DFT results

Ba4Ga2O7 [P2_1/c, no. 14] | DFT-r2SCAN | total spin moment 0.00 μB/formula unit
K2CuF4 [P2_1/c, no. 14] | PBE+U | magnetic moment 1.00 μB per formula unit
Na2KVF6 [Fm-3m, no. 225] | DFT-r2SCAN (remark: another spin order may be lower) | magnetic moment per formula unit 2.0 μB
Cu(SO2)4(AsF6)2 [P2_1/c, no. 14] | r²SCAN+rVV10 (remark: the magnetic order is undecided) | magnetic moment 1.00 μB/formula unit
MnSn [P6/mmm, no. 191] | HISS (remark: other calculations of this phase find no net moment) | total spin moment 4.14 μB/formula unit
Zn15RuO16 [P1, no. 1] | DFT-r2SCAN (remark: the magnetic order is undecided) | magnetic moment 4.00 μB/formula unit
Si3N4 [R3c, no. 161] | DFT-r2SCAN | net moment 0.00 μB/formula unit
CeCu4Ag [F-43m] | DFT-r2SCAN (remark: the magnetic order is undecided) | total magnetic moment 0.83 μB/formula unit
CrTa11N12 [R32, no. 155] | DFT-PBEsol (remark: the magnetic order is undecided) | total magnetic moment 0.13 μB per formula unit
NbAl2C3 [P2_1/c, no. 14] | r²SCAN+rVV10 | magnetic moment 0.00 μB per formula unit
cubic AlAs | DFT-HSE06 | magnetic moment 0.00 μB per formula unit
Ca2CeIr [Cmcm, no. 63] | DFT-HSE06 (remark: another spin order may be lower) | magnetic moment 1.03 μB/formula unit
CsCl-type TlBr [Pm-3m, no. 221] | r²SCAN+rVV10 | magnetic moment per formula unit 0.00 μB
hexagonal FeGe [P6/mmm, no. 191] | PBEsol+SOC (remark: other calculations of this phase find no net moment) | magnetic moment 1.28 μB per formula unit
YIr4Sn3Sb9 [P1, no. 1] | DFT-r2SCAN | total magnetic moment 0.00 μB per formula unit
FePO4 [Pbca, no. 61] | r²SCAN+U | magnetic moment 0.00 μB per formula unit
LaCu2Au4 [Pnma, no. 62] | DFT-r2SCAN | magnetic moment 0.00 μB per formula unit
RbAcS2 [R-3m, no. 166] | r²SCAN+rVV10 | net magnetic moment 0.00 μB per formula unit
KFe3SiO7 [P3, no. 143] | DFT-r2SCAN | magnetic moment 5.00 μB per formula unit
NaZnAs [P4/nmm] | DFT-HSE06 | net magnetic moment 0.00 μB per formula unit
WOSeCl6 [C2] | r²SCAN+rVV10 | magnetic moment 0.00 μB per formula unit
YCrPd6 [P4/mmm, no. 123] | DFT-PBEsol (remark: not the ground state) | magnetic moment per formula unit 2.68 μB
Li3InSn2 [Cmcm, no. 63] | r²SCAN+rVV10 | net magnetic moment 0.00 μB per formula unit
UAs [Fm-3m, no. 225] | DFT-PBEsol (remark: another spin order may be lower) | total spin moment per formula unit 2.20 μB
La3In2Al2 [C2/m, no. 12] | DFT-r2SCAN | total magnetic moment 0.72 μB per formula unit
Ni5Rh6Ir [Cmmm, no. 65] | DFT-r2SCAN | total magnetic moment per formula unit 8.07 μB
Cs2RbCoO6 [Fm-3m, no. 225] | rev-vdW-DF2 (remark: another spin order may be lower) | total magnetic moment 6.0 μB/formula unit
CoGeOS [P2_1/m, no. 11] | r²SCAN+rVV10 | net moment 0.00 μB/formula unit
KW2O6 [Fd-3m] | DFT-r2SCAN | total spin moment per formula unit 1.00 μB
orthorhombic MnP | DFT-PBE (remark: other calculations of this phase find no net moment) | total magnetic moment 1.39 μB per formula unit
EuMnO3 [Pnma, no. 62] | PBE0 | magnetic moment 2.0 μB/formula unit
Zr3GaC2 [P6_3/mmc, no. 194] | DFT-r2SCAN | net moment m per formula unit 0.00 μB